First-principles data

HSE06 run on SnTeS4 in P2/m finished: theoretical bandgap in the monolayer limit = 1.43 eV
r²SCAN+rVV10 run on RbKPaCl6 in P-31c finished: magnetic moment = 0.11 μB per atom
r²SCAN+rVV10 with dielectric-dependent hybrid r²SCAN band edges run on chalcopyrite magnesium germanium arsenide (001)/tetragonal cadmium tin arsenide (100) stack (remark: not checked against measurements) finished: valence band offset ΔE_v (positive if lower in CdSnAs2) = -0.36 eV, conduction band offset ΔE_c (positive if lower in CdSnAs2) = 1.14 eV
r2SCAN run on orthorhombic Y6MgZn5 in Immm, orthorhombic finished: elastic constant C11 = 120 GPa, elastic constant C12 = 42.1 GPa, elastic constant C13 = 20.8 GPa, elastic constant C22 = 89.4 GPa, elastic constant C23 = 48.3 GPa, elastic constant C33 = 115 GPa
PBEsol+DMFT run on NiPtIr6 in P4/nmm finished: highest long-lived on-site d-electron moment in the paramagnetic (PM) phase = 0.222 μ_B, largest instantaneous d-shell magnetic moment = 1.077 μ_B, mass enhancement factor = 1.124
PBEsol run on tetragonal Be2CuGaSe4 in I-42m, tetragonal finished: elastic Debye temperature θ_D = 348.4 K
r2SCAN run on rhombohedral Ca2MgPt3 in R-3m, rhombohedral finished: electronic density of states N(E_F) with SO coupling = 0.35 per eV per atom, cohesive energy with SOC = 4.49 eV/atom
PBEsol run on cubic MgYCu4 in F-43m, cubic finished: Poisson's ratio (Hill) = 0.295, polycrystalline longitudinal sound velocity = 5.025 km/s, aggregate shear-wave velocity V_S = 2.709 km/s, elastic Debye temperature θ_D = 364.3 K